Simulation summary

Compound & Space group & Functional & Result \\
\hline
orthorhombic NaAgWSe$_4$ & I222 & rev-vdW-DF2 & volume of the unit cell (14 atoms) 397.7 Å³ \\
trigonal MoGaAl & P3$_2$12 & DFT (r2SCAN) & volume of the conventional unit cell 135.5 Å³; number of atoms in the cell 9 \\
Ir2Co & I4/mmm & DFT (r2SCAN) & cell volume (6 atoms) 78.97 Å³ \\
Au4GeBi2S & I4/mmm & DFT (r2SCAN) & unit cell volume 345.1 Å³; number of formula units Z 2; volume per atom 21.57 Å³ \\
PtBrCl & P-1 & r2SCAN+rVV10 & volume of the conventional unit cell (6 atoms) 150.6 Å³ \\
tetragonal SrBaNb$_2$O$_6$ & P4/mmm & DFT (r2SCAN) & unit cell volume (10 atoms) 134.7 Å³ \\
tetragonal SrSnF$_4$ & P4/nmm & DFT-LDA & unit cell volume 176.9 Å³; number of formula units Z 2; volume per atom 14.74 Å³ \\
cubic ordered K$_{0.5}$Na$_{0.5}$ & Pm$\bar{3}$m & DFT (r2SCAN) & conventional cell volume (2 atoms) 109.7 Å³ \\
MgZn4SeTe4 & Imm2 & DFT (r2SCAN) & unit cell volume 566.1 Å³; number of formula units Z 2 \\
orthorhombic ScTiGe$_4$ & Amm2 & DFT (r2SCAN) & volume of the conventional unit cell 206.3 Å³; number of formula units Z 2 \\
tetragonal NbTa$_8$ & I4/mmm & DFT (PBEsol) & volume of the unit cell 318.4 Å³; number of atoms in the cell 18 \\
monoclinic Ag$_2$Cr$_2$O$_7$ & C2/m & DFT (r2SCAN) & cell volume V (22 atoms) 316.4 Å³; volume per atom 14.38 Å³ \\